Calculated properties

With r2SCAN+SOC, we obtain for C10H22N4O8 (space group P1) an Eg (r2SCAN+SOC) of 3.05 eV.
Calculations on Li4ZnTeO6 (space group C2, monoclinic) with r2SCAN+SOC yield an Eg (r2SCAN+SOC) of 3.57 eV.